Simulation summary

We ran DD-RSH-CAM on a S_O center in ZnSeO₃ (zinc selenite) (space group Pnma) (site 8d at 0.19 0.08 0.37) (remark: further charges may be stable) and found that its (4+/3+) CTL above the VBM is 0.87 eV, its (4+/3+) CTL below the CBM is 5.45 eV, its (3+/2+) CTL above the VBM is 1.34 eV, its (3+/2+) CTL below the CBM is 4.98 eV, its (2+/0) CTL above the VBM is 1.97 eV and its (2+/0) CTL below the CBM is 4.36 eV.